compound & symmetry & case & theory & remark & result \\
\hline
BaSr$_4$Ca(110) surface & P4/mmm & 6.7 Å thick layer & r2SCAN+SOC & doubtful: the cells may differ in a second way, such as a distortion that only some of them made, so their differences needn't come from the stated change & D(E) averaged from about 0.2 eV below to about 0.2 eV above E$_F$ 1.404 states/eV per atom \\
BaAgZn$_2$Ga & Imm2 & under 4 GPa & LDA & - & D(E) averaged from about 0.2 eV below to about 0.2 eV above E$_F$ 0.477 states/eV per atom \\
TaRh$_3$B & Pm$\bar{3}$m & - & LDA & - & D(E) averaged from about 0.2 eV below to about 0.2 eV above E$_F$ 1.332 states/eV per atom \\
LuPd4 & I4/m & - & WC+SOC & - & D(E) averaged from about 0.2 eV below to about 0.2 eV above E$_F$ 0.436 states/eV per atom \\
CaPt$_4$Ag & F$\bar{4}$3m & - & r2SCAN & doubtful & D(E) averaged from about 0.2 eV below to about 0.2 eV above E$_F$ 0.495 states/eV per atom \\
AuHgS & Cmcm & - & LDA & - & D(E) averaged from about 0.2 eV below to about 0.2 eV above E$_F$ 0.554 states/eV per atom \\
hexagonal ZrO & P-62m & - & HSE12s & - & D(E) averaged from about 0.2 eV below to about 0.2 eV above E$_F$ 0.020 states/eV per atom \\
In$_3$SbTe$_2$ & I4/mmm & - & PBEsol & - & D(E) averaged from about 0.2 eV below to about 0.2 eV above E$_F$ 0.349 states/eV per atom \\
SrIrCoB2 & I-4m2 & - & LDA & - & D(E) averaged from about 0.2 eV below to about 0.2 eV above E$_F$ 0.221 states/eV per atom \\
BaZn3Ga & I4mm & - & r2SCAN & - & D(E) averaged from about 0.2 eV below to about 0.2 eV above E$_F$ 0.535 states/eV per atom; isotropically averaged Drude plasma energy 4.874 eV; bare in-plane plasma frequency ω$_p$,ab 4.840 eV; intraband plasma frequency ω$_p$ (E ∥ c) 4.943 eV; ⟨ρλ⟩ (orientational average) 14.46 10⁻¹⁶ Ω m²; ρλ perpendicular to the c-axis 13.57 10⁻¹⁶ Ω m² \\
NbMoSnC & P-3m1 & - & r2SCAN & - & D(E) averaged from about 0.2 eV below to about 0.2 eV above E$_F$ 0.546 states/eV per atom \\
Fe2GeO5 & Cmcm & (001) surface, 9.4 Å film & PBEsol & - & D(E) averaged from about 0.2 eV below to about 0.2 eV above E$_F$ 0.281 states/eV per atom; spin polarization ratio near the Fermi energy -57.70 %; largest atomic spin magnetic moment 3.727 Bohr magnetons \\
NbTiSi & Fmmm & - & r2SCAN & - & D(E) averaged from about 0.2 eV below to about 0.2 eV above E$_F$ 0.655 states/eV per atom; isotropically averaged Drude plasma energy 3.681 eV; ⟨ρλ⟩ (orientational average) 13.79 10⁻¹⁶ Ω m² \\
Ta$_4$Mo & I4/m & - & BLYP & - & D(E) averaged from about 0.2 eV below to about 0.2 eV above E$_F$ 1.092 states/eV per atom \\
LaGaAsBi & C222$_1$ & under 2 GPa & PBEsol & - & D(E) averaged from about 0.2 eV below to about 0.2 eV above E$_F$ 0.090 states/eV per atom \\
MnPtNi$_4$ & Cmmm & -0.75% [100] uniaxial strain & PBEsol & - & D(E) averaged from about 0.2 eV below to about 0.2 eV above E$_F$ 1.034 states/eV per atom; spin polarization ratio near the Fermi energy -31.93 %; largest atomic spin magnetic moment 3.260 Bohr magnetons; strain energy E$_s$ 0.377 meV atom⁻¹; axial stress under uniaxial loading (tensile positive) -1.374 GPa \\
ordered CSi$_{0.5}$Ge$_{1.5}$ & Cm & - & r2SCAN & - & D(E) averaged from about 0.2 eV below to about 0.2 eV above E$_F$ 0.151 states/eV per atom \\
CoPd$_5$ & Cmmm & - & LAK & - & D(E) averaged from about 0.2 eV below to about 0.2 eV above E$_F$ 0.971 states/eV per atom; spin polarization ratio near the Fermi energy -70.56 %; largest atomic spin magnetic moment 2.326 Bohr magnetons \\
orthorhombic MoB & - & -1.6% [010] uniaxial strain & r2SCAN+D3(BJ)-ATM & doubtful: the k-mesh, or the interpolation on it, may be too coarse & D(E) averaged from about 0.2 eV below to about 0.2 eV above E$_F$ 0.411 states/eV per atom; mean carrier speed at the Fermi energy 6.097 10⁵ m/s \\